DFT results

## Cu$_2$SiO$_3$ [No. 76]
HSE06 results
unit cell volume: 428.4 Å³
number of atoms in the cell: 24

## YB2 [I4/mmm]
HSE03 results
unit cell volume (Z = 2): 94.08 Å³

## Pt5InP [P4/mmm]
PET-OMat-S (machine-learned potential) results
unit cell volume (7 atoms): 113.0 Å³

## Mg$_3$ZnTe$_4$ [No. 215]
AM05 results
unit cell volume: 259.0 Å³
number of formula units Z: 1
volume per atom: 32.37 Å³

## Ga$_4$Al$_2$As$_5$P [No. 1]
GFN1-xTB (tight binding) results
unit cell volume: 275.1 Å³
number of formula units Z: 1

## TiSO$_5$ [No. 62]
GGA-PBE results
unit cell volume: 395.0 Å³
number of formula units Z: 4

## SnHfSi$_2$O$_8$ [No. 2]
GGA-PBE results
unit cell volume: 121.6 Å³
number of atoms in the cell: 12
volume per atom: 10.13 Å³

## SrZnOSe [No. 186]
r²SCAN+rVV10 results
unit cell volume: 162.8 Å³
number of formula units Z: 2
volume per atom: 20.35 Å³

## Bi2Sb2SeTe5 [C2/m]
PBE+D3(BJ) results
unit cell volume: 632.6 Å³
number of atoms in the cell: 20
volume per atom: 31.63 Å³

## delafossite silver indium oxide
rev-vdW-DF2 results
unit cell volume (hexagonal axes): 179.6 Å³
number of formula units Z: 3

## CuTe$_2$F [No. 4]
r²SCAN+rVV10 results
unit cell volume (Z = 2): 184.5 Å³

## Th2S3-type dititanium trioxide
GGA-PBE results
unit cell volume: 184.3 Å³
number of formula units Z: 4

## NbWMn4 [F-43m]
r²SCAN results
unit cell volume: 337.4 Å³
number of formula units Z: 4
volume per atom: 14.06 Å³

## CuBiNF [No. 156]
WC results
unit cell volume (Z = 1): 67.95 Å³

## perovskite MnVO$_3$
r²SCAN+U results
unit cell volume: 200.0 Å³
number of formula units Z: 4

## CdHgTe$_2$ [No. 115]
GGA-PBE results
unit cell volume: 145.2 Å³
number of formula units Z: 1